First-principles data

RhPt6Cu in C2/m / r2SCAN meta-GGA / net magnetic moment μ 0.28 μB/atom
K$_{3}$BiTe$_{3}$ in P2$_{1}$3 / r²SCAN+rVV10 / net magnetic moment μ 0.00 μB/atom
CaLaGe in P-62m / r2SCAN meta-GGA / net magnetic moment μ 0.33 μB/atom
CoFeIn$_{2}$Th$_{4}$As$_{2}$O$_{10}$ in P$\bar{4}$m2 / r2SCAN meta-GGA / net magnetic moment μ 0.00 μB/atom
TiNi$_{6}$Cu in P4/mmm / r2SCAN meta-GGA / net magnetic moment μ 0.23 μB/atom
Th5Co2Pd13 in C2/m / r2SCAN meta-GGA / net magnetic moment μ 0.00 μB/atom
SrCa$_{3}$Al$_{3}$Si$_{5}$ in Pmm2 / r2SCAN meta-GGA / net magnetic moment μ 0.00 μB/atom
TiFe4In in F-43m, +2.4% biaxial strain in the (111) plane, other dimensions held / WC (remark: doubtful) / net magnetic moment μ 1.09 μB/atom
CsBaMnS4 in P21/m / r²SCAN+rVV10 / net magnetic moment μ 0.29 μB/atom
InGa5N6 in R3 / HSE06 hybrid DFT / net magnetic moment μ 0.00 μB/atom
NbMn2 in P63/mmc / r2SCAN meta-GGA / net magnetic moment μ 0.00 μB/atom
CsRuOsO$_{6}$ in Imma / r2SCAN meta-GGA / net magnetic moment μ 0.00 μB/atom
V$_{4}$MnFe$_{3}$ in P4/mmm / r2SCAN meta-GGA / net magnetic moment μ 0.33 μB/atom
CoPt$_{2}$Pd$_{5}$ in I4/mmm, ferromagnetic order / BEEF-vdW / net magnetic moment μ 0.53 μB/atom
HfRuFeGa(110) surface in F$\bar{4}$3m, film thickness 8.6 Å / GGA-PBEsol / net magnetic moment μ 0.29 μB/atom
Ta2Ni3Ge in P63/mmc / r2SCAN meta-GGA / net magnetic moment μ 0.50 μB/atom
BaPtSi$_{2}$P in I4mm / GGA-PBEsol / net magnetic moment μ 0.00 μB/atom
Rb3Ta(O2)4 in I-42m / r2SCAN meta-GGA / net magnetic moment μ 0.00 μB/atom
CaFe2B2 in I4/mmm, at 2 GPa / MS0 / net magnetic moment μ 0.41 μB/atom
CrAu$_{8}$Al$_{2}$ in C2/m / r2SCAN meta-GGA / net magnetic moment μ 0.39 μB/atom
Ni$_{12}$MgSi$_{3}$ in P4/mmm / r2SCAN meta-GGA / net magnetic moment μ 0.15 μB/atom
Ca2CuO3 in Immm / r²SCAN+U+rVV10 / net magnetic moment μ 0.00 μB/atom
YbPd$_{3}$ in Pm$\bar{3}$m / r2SCAN meta-GGA (remark: the magnetic order is undecided) / net magnetic moment μ 0.16 μB/atom
NiTi$_{3}$Sn$_{2}$(PO$_{4}$)$_{6}$ in R3 / r²SCAN+U / net magnetic moment μ 0.06 μB/atom